At the PBE+U level, the nickel oxide Ni7O8 [Fm-3m] shows a unit cell volume of 600.0 Å³ and a number of atoms in the cell of 60.
According to r2SCAN+rVV10, MoNb2Se4Te2 [P-6m2] has a unit cell volume (9 atoms) of 215.8 Å³.
At the DFT (r2SCAN) level, the rhenium oxide Re2O7 [P21/m] shows a unit cell volume (18 atoms) of 274.0 Å³.
According to HISS, the rubidium plutonium chloride Rb2PuCl6 [P-3m1] has a unit cell volume of 281.6 Å³ and a number of formula units Z of 1.